compound	symmetry	theory	formation enthalpy [eV per atom]
RbMnSbI6	#149	r²SCAN+U+rVV10	-0.80
PbY5Te4	I4/m	r²SCAN+rVV10	-1.44
Hf3GeB	Cmcm	r2SCAN meta-GGA	-0.68
MgZrPdZn	F-43m	PET-OMat-S (machine-learned potential)	-0.50